DFT results

DFT-r2SCAN gives F substituting for O (next to 1 Nb) in Li2TaNbO6 (space group Pmm2) (1 in 18) (remark: doubtful) a net spin moment of the cell of 0.111 μB and a largest spin moment on one atom of 0.032 μB.
DFT-PBEsol gives a neutral Ru$_{\mathrm{i}}$ center in RuK$_2$F$_2$Cl$_4$ (space group C2/m) (supercell size: 36 atoms) (remark: doubtful: the moment doesn't fit the electron count, so bands are partly filled on this k-mesh) a net spin moment of the cell of 7.333 μB and a largest spin moment on one atom of 1.092 μB.
DFT-PBEsol gives an In$_{\mathrm{V}}$ center in monazite-type VLaO$_4$ (25% In substitution) (remark: doubtful: two programs disagree under PBEsol) a net spin moment of the cell of 2 μB and a largest spin moment on one atom of 0.773 μB.
r2SCAN+rVV10 gives a Zn$_{\mathrm{Al}}$ center in AlFeLa$_2$O$_6$ (space group C2/m) (on 1 of 4 sublattice sites) (remark: not the ground state) a net spin moment of the cell of 19 μB and a largest spin moment on one atom of 3.975 μB.
r2SCAN+D3(BJ)-ATM predicts that Ga substituting for Pd in BaPdCl4 (space group Pbcn) (1 in 4) has a net spin moment of the cell of 1 μB and a largest spin moment on one atom of 0.702 μB.
DFT-PBEsol gives a Ce$_{\mathrm{Tb}}$ center in TbKS$_2$ (space group R-3m) (on 1 of 7 sublattice sites) (remark: doubtful) a net spin moment of the cell of 35 μB and a largest spin moment on one atom of 5.825 μB.
DFT (LDA) predicts that Re substituting for Pt (site 2 of 3) in PtS (space group P42/m) (1 in 16) has a net spin moment of the cell of 0.999 μB and a largest spin moment on one atom of 0.637 μB.
PBEsol+D3 predicts that In_P^0 (next to 1 Al, 2 Ga and 1 In) in monoclinic indium gallium aluminum phosphide (In2GaAlP4) (space group No. 7) (supercell of 32 atoms) (remark: doubtful: the moment doesn't fit the electron count, so bands are partly filled on this k-mesh) has a net spin moment of the cell of 0.703 μB and a largest spin moment on one atom of 0.061 μB.
DFT-HSE06 gives a Ge$_{\mathrm{P}}$ center in ordered AlP$_{0.25}$As$_{0.75}$ (space group P-4m2) (on 1 of 4 sublattice sites) (remark: doubtful) a net spin moment of the cell of 1 μB.
DFT-PBEsol gives a neutral V$_{\mathrm{O}}$ center in YLa$_3$O$_6$ (space group P-6m2) (supercell size: 30 atoms) (remark: doubtful: the moment doesn't fit the electron count, so bands are partly filled on this k-mesh) a net spin moment of the cell of 0.936 μB and a largest spin moment on one atom of 0.043 μB.
HSE12 predicts that a neutral O vacancy (next to 2 Al, 1 V and 1 Zn) in ZnVAlO4 (space group Imma) (28-atom cell) has a net spin moment of the cell of 8 μB and a largest spin moment on one atom of 1.666 μB.
DFT-r2SCAN predicts that an Al-for-Ti substitution (Al_Ti) in tetragonal BaTiN2 (space group No. 129) (1/8 substitution) (remark: doubtful) has a net spin moment of the cell of 0.333 μB and a largest spin moment on one atom of 0.144 μB.
r2SCAN+rVV10 predicts that a S$_{\mathrm{F}}$ center (site 1 of 2) in Cd$_4$OF$_6$ (space group P4$_2$/nmc) (on 1 of 24 sublattice sites) has a net spin moment of the cell of 1 μB and a largest spin moment on one atom of 0.528 μB.
DFT-HSE06 gives a neutral V$_{\mathrm{La}}$ center in LaCaPTe (space group R3m) (supercell size: 28 atoms) (remark: doubtful) a net spin moment of the cell of 3 μB.
HISS gives a neutral V$_{\mathrm{Li}}$ center (6-fold site) in NiLi$_2$O$_6$I (space group R3) (supercell size: 40 atoms) a net spin moment of the cell of 3 μB and a largest spin moment on one atom of 1.067 μB.
PBEsol+U gives a Cr$_{\mathrm{Sn}}$ center in Sn$_2$La$_2$O$_7$ pyrochlore (on 1 of 8 sublattice sites) a net spin moment of the cell of 2 μB and a largest spin moment on one atom of 2.074 μB.
DFT-PBEsol gives Cl substituting for S in stannite Cu2ZnGeS4 (space group I-42m) (5% Cl) a net spin moment of the cell of 0.998 μB and a largest spin moment on one atom of 0.164 μB.
DFT (LDA) gives Sn_C in monoclinic MnCO3 (space group No. 13) (1/6 substitution) (remark: not the ground state) a net spin moment of the cell of 30 μB and a largest spin moment on one atom of 4.809 μB.
DFT-PBEsol gives AlMnY$_3$PS$_6$ (space group P1) (two widely spaced dopants) (remark: not the ground state; doubtful: the moment doesn't fit the electron count, so bands are partly filled on this k-mesh) a net spin moment of the cell of 7.5 μB and a largest spin moment on one atom of 3.297 μB.
DFT-PBEsol predicts that a neutral Pt$_{\mathrm{Fe}}$ center (site 2 of 3) in Al$_4$PtFe$_3$ (space group P4/mmm) (supercell size: 32 atoms) (remark: doubtful) has a net spin moment of the cell of 2.343 μB.
DFT-PBEsol gives a neutral V$_{\mathrm{Sb}}$ center in ScSbO$_4$ (space group P2$_1$/c) (supercell size: 24 atoms) a net spin moment of the cell of 5 μB and a largest spin moment on one atom of 1.017 μB.
SOGGA11 gives a neutral Mo vacancy (site 4 of 4) in Mo4S7Te (space group P3m1) (36-atom cell) (remark: doubtful) a net spin moment of the cell of 0.135 μB and a largest spin moment on one atom of 0.031 μB.